{"compound": "triclinic F40In8Mg7Ni", "space_group": "P-1, triclinic", "method": "r²SCAN", "bulk modulus B [GPa]": 94}
{"compound": "tetragonal BiIn2Sb", "space_group": "I-42d, tetragonal", "method": "r²SCAN+rVV10", "bulk modulus B [GPa]": 42}